1. hexagonal MgWB₄ (magnesium tungsten boride) (P6/mmm, hexagonal): r2SCAN shear modulus 198 GPa, Young's modulus 457 GPa, Poisson ratio 0.16, density 7.70 g/cm³, hydrostatic bulk modulus 216 GPa, universal anisotropy index 0.58
2. TiGeO4 (Cmmm): RS-DDH computed band gap 3.11 eV
3. Sr3AuIn3Ge2 (P-62m), (10-10) surface, 13.0 Å film: r2SCAN mean distance to the nearest neighbour 2.967 Å, distance between the film's outermost nuclei 12.03 Å, shortest distance between two atoms 2.784 Å
4. amorphous silicon-oxygen (33.3 at.% Si and 66.7 at.% O), Cᵢ center, mean across sites: HSE06 (remark: this method failed its lab check; a learned potential made the glass; HSE06 spreads holes too much in silica) transition level above valence band (+2/+1) 2.83 eV, transition level below conduction band (+2/+1) 4.66 eV, transition level above valence band (+1/0) 2.59 eV, transition level below conduction band (+1/0) 4.90 eV, transition level above valence band (0/-1) 6.01 eV, transition level below conduction band (0/-1) 1.49 eV
5. monoclinic Ca₅NbN₅ (calcium niobium nitride) (Cm, monoclinic): r2SCAN electron mass (at 14° from [10−1]) 0.66 m_e, electron mass (along b) 0.71 m_e, electron mass (at 4° from [101]) 0.85 m_e
6. trigonal Lu₃As₂S (P3̄m1, trigonal), using the Sc₃As₂S cell parameters: revTPSS density of states within about 0.2 eV of the Fermi level 0.215 states/eV per atom
7. Pd6Pt2Sb (Immm): r2SCAN absorption of a small sphere in water (400 to 700 nm) 16 μm²/μm³, absorption of a small sphere in water (700 to 1350 nm) 3.8 μm²/μm³
8. BaLaCo4P4 (P4/mmm): r2SCAN plasma frequency 3.56 eV, rms Fermi velocity 4.28 ×10⁵ m/s, resistivity times mean free path 17.7 ×10⁻¹⁶ Ω m², lowest plasma frequency 1.42 eV, highest plasma frequency 4.25 eV, resistivity times mean free path along best axis 12.5 ×10⁻¹⁶ Ω m²
9. Cu3Mg(OH)6Cl2 (P-3m1): r²SCAN+rVV10 highest phonon frequency 3644 cm-1, highest longitudinal phonon frequency at gamma 3644 cm-1, mean phonon frequency 778 cm-1, Debye temperature of the mean phonon frequency 1493 K, widest phonon gap 2579 cm-1, zero point energy 144.7 meV/atom
10. triclinic H₂InCl₅ (P1, triclinic), using the H₂GaCl₅ cell parameters: PET-OMAD-S+D3(BJ) (machine-learned potential) lowest optical phonon at the zone centre (negative if imaginary) 39.08 cm⁻¹
11. triclinic GaPSe₃S (P1, triclinic): r²SCAN+rVV10 and r²SCAN mean longitudinal polar phonon 28 meV
12. orthorhombic Sc-Mg-Ag-Sn compound ScMgAgSn (Pmmm, orthorhombic): r2SCAN plasma frequency 4.85 eV, rms Fermi velocity 6.62 ×10⁵ m/s, resistivity times mean free path 15.0 ×10⁻¹⁶ Ω m², lowest plasma frequency 4.56 eV, highest plasma frequency 5.06 eV, resistivity times mean free path along best axis 14.4 ×10⁻¹⁶ Ω m²